First-principles data

According to DFT (LDA), Mn2NiCd in P4/mmm has a volume of the conventional unit cell of 53.75 Å³, a number of formula units Z of 1 and a volume per atom of 13.44 Å³. According to r²SCAN+rVV10, C13H32Br2N2O2 in P1 has a volume of the conventional unit cell (51 atoms) of 440.6 Å³ and a volume per atom of 8.640 Å³. At the DFT (LDA) level, SnPtS2Se2 in Pm (remark: doubtful: it relaxed to a cell whose proportions differ from the given one's by over 8%) shows a volume of the conventional unit cell of 122.3 Å³ and a number of formula units Z of 1. At the DFT-PBEsol level, ScCdInO4 in R3m shows a volume of the conventional unit cell (hexagonal axes) of 286.0 Å³ and a number of atoms in the cell of 21. At the optB86b-vdW level, Th2P3S in Pmma shows a volume of the conventional unit cell (12 atoms) of 258.7 Å³. According to DFT-r2SCAN, Sc2MnCdC in P4/mmm (remark: not the ground state; doubtful) has a volume of the conventional unit cell (5 atoms) of 79.41 Å³. According to DFT (LDA), diantimony tetroxide (SbO2) in I4_1/amd has a volume of the conventional unit cell of 181.5 Å³, a number of atoms in the cell of 12 and a volume per atom of 15.12 Å³. At the DFT-r2SCAN level, Y4Rh3In in P4/mmm shows a volume of the conventional unit cell of 172.5 Å³ and a number of formula units Z of 1. At the r²SCAN+rVV10 level, UO2(OH)2·H2O in Cm shows a volume of the conventional unit cell (Z = 4) of 466.4 Å³. According to r²SCAN+rVV10, Pb2Sb2Te5 in P-3m1 has a volume of the conventional unit cell (Z = 1) of 300.3 Å³. According to SCAN, spinel cadmium thioaluminate has a volume of the conventional unit cell of 1085 Å³ and a number of atoms in the cell of 56. According to r²SCAN+rVV10, K3Ru4P5 in C2/m has a volume of the conventional unit cell (Z = 2) of 511.4 Å³. At the vdW-DF-cx level, Ge2BiSbTe5 in R3m shows a volume of the conventional unit cell (hexagonal axes) of 853.2 Å³ and a number of formula units Z of 3. At the PET-OMat-S (machine-learned potential) level, ZrZnAlIn in Pmmm shows a volume of the conventional unit cell (4 atoms) of 75.03 Å³. According to HSEsol, wurtzstannite copper zinc silicon selenide has a volume of the conventional unit cell (Z = 2) of 332.2 Å³. At the DFT-HSE06 level, La2VNiO6 in R-3 (remark: not the ground state) shows a volume of the conventional unit cell (hexagonal axes, Z = 3) of 352.7 Å³ and a volume per atom of 11.76 Å³. At the DFT-r2SCAN level, Rb4WS5 in P2_1 shows a volume of the conventional unit cell (Z = 2) of 723.0 Å³. According to DFT-r2SCAN, YVO2(SeO3)2 in P2_1/c has a volume of the conventional unit cell of 780.0 Å³, a number of atoms in the cell of 48 and a volume per atom of 16.25 Å³. According to DFT-PBEsol, ScCu2GaO4 in P-3m1 has a volume of the conventional unit cell (Z = 1) of 94.32 Å³ and a volume per atom of 11.79 Å³. At the rev-vdW-DF2 level, SnGe2SSe5 in Cm shows a volume of the conventional unit cell of 426.2 Å³ and a number of formula units Z of 2. At the DFT-r2SCAN level, BaCu2O2 in C2/m shows a volume of the conventional unit cell (Z = 2) of 178.9 Å³ and a volume per atom of 17.89 Å³. At the DFT-r2SCAN level, Ra4Ba2Hf5TiO18 in P-3m1 shows a volume of the conventional unit cell of 436.5 Å³ and a number of formula units Z of 1. According to DFT-r2SCAN, SrCoB in P4/nmm has a volume of the conventional unit cell of 116.3 Å³ and a number of formula units Z of 2. At the rMS-RPBEl level, RbLa2TlSe4 in P-6m2 shows a volume of the conventional unit cell of 275.5 Å³ and a number of formula units Z of 1.